Calculated properties

We ran r2SCAN meta-GGA on platinum monosulfide (PtS) in P42/mmc and found that its specific heat capacity at 300 K is 0.191 J g⁻¹ K⁻¹.
When wurtzite-derived Zn3WN4 is calculated with r2SCAN meta-GGA, the specific heat capacity at 300 K is 0.348 J g⁻¹ K⁻¹.
When Cd5TeS4 in I-4m2 is calculated with r²SCAN+rVV10, the specific heat capacity at 300 K is 0.287 J g⁻¹ K⁻¹.
When MgZn7O8 in P3m1 is calculated with r2SCAN meta-GGA, the specific heat capacity at 300 K is 0.521 J g⁻¹ K⁻¹.
When molybdenum sulfide selenide (MoSeS) in P-3m1 is calculated with r²SCAN+rVV10, the specific heat capacity at 300 K is 0.318 J g⁻¹ K⁻¹.